Calculated properties

## Ba-Pd-Ga-Al compound BaPdGaAl [R3m]
r²SCAN results
magnetic moment: 0.2 μ_B/atom

## Cr-Fe-Ni compound CrFe2Ni5 [I4/mmm], -2% equibiaxial strain in (001)
PBEsol results
remark: doubtful
magnetic moment: 0.6 μ_B/atom